Computed values

1. MgAs$_2$ (I4$_1$22): r2SCAN powder d$_{eff}$ 0.00 pm/V, d$_{max}$ for E(2ω) ∥ E(ω) 0.00 pm/V
2. zinc monoxide (P6$_3$mc): r2SCAN powder d$_{eff}$ 12.6 pm/V, d$_{max}$ for E(2ω) ∥ E(ω) 24.1 pm/V, Miller's rule coefficient Δ 0.300 pm/V
3. Mg$_3$ZnTe$_4$ (P$\bar{4}$3m): r2SCAN powder d$_{eff}$ 13.4 pm/V, d$_{max}$ for E(2ω) ∥ E(ω) 18.3 pm/V, refractive index 2.36, Miller's rule coefficient Δ 0.140 pm/V
4. La$_2$CuSbS$_5$ (Ima2): r2SCAN powder d$_{eff}$ 11.0 pm/V, d$_{max}$ for E(2ω) ∥ E(ω) 17.1 pm/V, Miller's rule coefficient Δ 0.017 pm/V
5. wurtzite AlSb (P63mc): r2SCAN powder d$_{eff}$ 32.2 pm/V, d$_{max}$ for E(2ω) ∥ E(ω) 72.5 pm/V, Miller's rule coefficient Δ 0.044 pm/V
6. Ag$_2$MgScF$_7$ (Imm2): r2SCAN powder d$_{eff}$ 0.16 pm/V, d$_{max}$ for E(2ω) ∥ E(ω) 0.23 pm/V, Miller's rule coefficient Δ 0.049 pm/V
7. Mg$_2$TeSe (R3m): r2SCAN powder d$_{eff}$ 5.29 pm/V, d$_{max}$ for E(2ω) ∥ E(ω) 7.32 pm/V, Miller's rule coefficient Δ 0.107 pm/V
8. ZnGa$_2$Se$_2$S$_2$ (P1): r2SCAN powder d$_{eff}$ 21.0 pm/V, d$_{max}$ for E(2ω) ∥ E(ω) 31.5 pm/V, Miller's rule coefficient Δ 0.157 pm/V
9. SrCaHf$_2$O$_6$ (Imm2): r2SCAN powder d$_{eff}$ 0.64 pm/V, d$_{max}$ for E(2ω) ∥ E(ω) 1.31 pm/V, Miller's rule coefficient Δ 0.022 pm/V